r2SCAN run on Sc3PTe (space group P2_1/m, No. 11) finished: theoretical band-gap energy = 0.00 eV
r2SCAN run on Ga6P5As (space group C2, No. 5) finished: theoretical band-gap energy = 1.78 eV
HSE06 run on Li4(BH4)(NH2)3 (space group I2_13, No. 199) finished: theoretical band-gap energy = 5.23 eV
HSEsol run on Sr2Cr3As2O2 (space group I-4m2, No. 119), -2% biaxial strain in the (001) plane finished: theoretical band-gap energy = 0.00 eV